Simulation summary

Ca7In3O2 (Cmmm); DFT (r2SCAN) (remark: the magnetic order is undecided); maximum local magnetic moment 0.08 Bohr magnetons; μ_0M 0.01 T; unsigned degree of spin polarisation at E_F 10 %
OSSb (I4/mmm); TM; heat of formation -0.8 eV/atom
C6H5K2NaO7 (P-1), H vacancy, site 2i at 0.28 0.7 0.89; r2SCAN+rVV10 with HSE06 band edges (remark: further charges may be stable); number of singly occupied orbitals in the +1 charge state 0.00; number of singly occupied orbitals in the 0 charge state 1; number of singly occupied orbitals in the -1 charge state 0.00
F6GaMg (Fm-3m); DFT (r2SCAN) (remark: metallic, and in good metals electrons carry most of the heat); bulk-to-shear modulus ratio 2.83; speed of longitudinal sound waves 6.25 km/s; speed of sound (transverse waves) 3.07 km/s; Debye-averaged speed of sound 3.44 km/s; Debye temperature T_D 424 K; lower limit of lattice thermal conductivity 1.2 W m-1 K-1